Simulation summary

When a native N interstitial in 4H-aluminum nitride is calculated with r2SCAN with HSE06 band edges (remark: further charges may be stable), the charge-state transition level (0/−1) referenced to the VBM is 2.78 eV and the charge-state transition level (0/−1) under the CBM is 2.53 eV.

We ran r²SCAN on As substituting for S (site 3 of 4) in NbWS2Se2 [Cm] (1 in 8) and found that its N(E) within ~0.4 eV of EF is 0.424 states/eV per atom.

We ran r2SCAN shifted to the HSE06 gap on YZn3As3 [P63/mmc] and found that its static refractive index n(0) is 3.48, its electronic contribution to the dielectric constant is 12.1, its 589 nm refractive index is 4.45, its Δn(λ → ∞) is 0.039, its optical birefringence at 589 nm is 0.492 and its absorption threshold for vertical transitions at α = 1 μm⁻¹ is 1.76 eV.

When BaLaAgTe3 [Cmcm] (calculated at 300 K) is calculated with r2SCAN+rVV10, the frequency below which phonons contribute 50% of κL is 32 cm⁻¹ and the frequency below which phonons contribute 90% of κL is 90 cm⁻¹.

We ran r2SCAN+rVV10 with HSE06 band edges on interstitial Mg in wurtzite MgSe [P63mc] (in the growth that favours it most) (remark: further charges may be stable) and found that its E_f(q = +2, EF = E_VBM) is -3.48 eV.

When Sr12Pd6In [Im-3] is calculated with r²SCAN, the μ_0M_s is 0.048 T and the spin polarization at the Fermi level is -19 %.

When Fm-3m Ca(110) on Cm ScAl3N4(010) [wurtzite (11-20)] is calculated with r2SCAN+rVV10, the closest atomic contact across the interface is 2.19 Å and the interface dipole potential is -0.13 eV.

When C2H6ClN5 [P212121] is calculated with r2SCAN+rVV10, the hull distance is 370 meV/atom, the energy of cohesion is 3.93 eV per atom and the density ρ is 1.66 g/cm3.

When chromium(II) fluoride [P21/c] is calculated with r2SCAN+U, the T_Curie is 32 K, the mean-field ordering temperature is 47 K, the Weiss constant θ is 47 K, the magnon bandwidth W is 12 meV, the spin-wave stiffness is 11 meV Å² and the exchange stiffness is 0.47 pJ/m.

We ran GGA-PBEsol on Sr2RuFeS6 [C2/m] and found that its enthalpy of formation is -0.88 eV per atom.

We ran r²SCAN on Y2Fe3Al14 [P63/mmc] and found that its average spin moment ms per Fe site including the moments it induces is 0.27 μB.

When GdPtBi [F-43m] is calculated with r2SCAN+rVV10, the interband part of Im ε(ω) at a photon energy of 0.5 eV is 11, the interband part of Im ε(ω) at a photon energy of 0.75 eV is 11, the interband part of Im ε(ω) at a photon energy of 1 eV is 11, the interband part of Im ε(ω) at a photon energy of 1.25 eV is 11, the interband part of Im ε(ω) at a photon energy of 1.5 eV is 14 and the interband part of Im ε(ω) at a photon energy of 2 eV is 19.

We ran r2SCAN+U on Zn3OsW4O16 [P2/c] and found that its net magnetic moment μ is 0.00 μB per atom.

We ran SCAN on ZrGaAl2 [I4/mmm] (at 20 GPa) and found that its N(E) within ~0.2 eV of EF is 0.281 states/eV per atom and its ⟨vF⟩ is 7.084 10⁵ m/s.

When Ta2Ni(101) deposited on cubic BN(110) is calculated with r2SCAN+rVV10 (remark: this method failed a lab check: work of separation), the interfacial work of separation is 2.68 J m⁻².

We ran LAK on Al-site Be in MoSi2-type Cr2Al (1 of 9 replaced) (remark: doubtful: it includes the strain energy of another functional's geometry) and found that its ΔE_sub is 1.01 eV.

We ran r²SCAN on NaCdP [Pnma] and found that its net magnetic moment μ is 0.00 μB per atom.

We ran r²SCAN on Y3Pd2Cu [P21/m] and found that its reflectivity at 450 nm is 41 %, its reflectivity at 550 nm is 51 %, its reflectivity at 633 nm is 55 % and its reflectivity at 650 nm is 56 %.

We ran r²SCAN on Ba2IrCu [Amm2] and found that its 5p-projected electron count per Ba site in the occupied bands is 6.0, its normalized first moment of the occupied Ba 5p projected density of states about EF is -13.92 eV, its 5d-projected electron count per Ir site in the occupied bands is 8.7, its normalized first moment of the occupied Ir 5d projected density of states about EF is -1.79 eV, its 3d-projected electron count per Cu site in the occupied bands is 9.8 and its normalized first moment of the occupied Cu 3d projected density of states about EF is -2.96 eV.

We ran r²SCAN on YAgW2O8 [P2/c] and found that its distance between the nearest tungsten and oxygen atoms is 1.77 Å, its distance between the nearest yttrium and oxygen atoms is 2.23 Å and its distance between the nearest silver and oxygen atoms is 2.32 Å.

When FeMn2Si2 [Immm] (constrained to the FeTi2Si2 lattice) is calculated with HSE06, the N(E) within ~0.2 eV of EF is 0.385 states/eV per atom, the spin polarisation in the vicinity of the Fermi level is -27.75 % and the maximum atom-resolved spin moment is 3.913 μB.

When AgSc(SeO4)2 [R-3] is calculated with r²SCAN, the mean Bader basin volume V_Bader of Ag is 20.4 Å³, the mean Bader basin volume V_Bader of Sc is 8.4 Å³, the mean Bader basin volume V_Bader of Se is 7.9 Å³ and the mean Bader basin volume V_Bader of O is 14.4 Å³.

When B-site Si in magnesium pyroborate [P-1] (atomic position 2i: 0.2, 0.68, 0.36) is calculated with r2SCAN with HSE06 band edges, the charge-state transition level (+1/−1) referenced to the VBM is 4.48 eV and the charge-state transition level (+1/−1) under the CBM is 2.70 eV.

We ran r²SCAN on Ni2Pt [P-1] and found that its plasma energy is 5.17 eV, its rms Fermi velocity ⟨v_F²⟩^(1/2) is 3.28 ×10⁵ m/s, its ρ0 × λ is 7.66 ×10⁻¹⁶ Ω m², its ωp,min is 4.98 eV, its largest intraband plasma frequency is 5.38 eV and its ρλ product along the best axis is 7.32 ×10⁻¹⁶ Ω m².